1. BaZnSn2 in Cmcm, 119Sn Mössbauer resonance: r²SCAN average isomer shift relative to CaSnO3 or SnO2 2.13 mm/s